{"formula": "KNiPaS3", "sg": "Cmcm", "xc": "DFT (r2SCAN)", "magnitude of the Ni quadrupole coupling constant [MHz]": 7.77, "highest zero-field quadrupole resonance frequency of the Ni nuclei [MHz]": 3.90}
{"formula": "Ti4RuCu", "sg": "P4/mmm", "xc": "DFT (r2SCAN)", "magnitude of the Cu quadrupole coupling constant [MHz]": 23.8, "highest zero-field quadrupole resonance frequency of the Cu nuclei [MHz]": 11.9}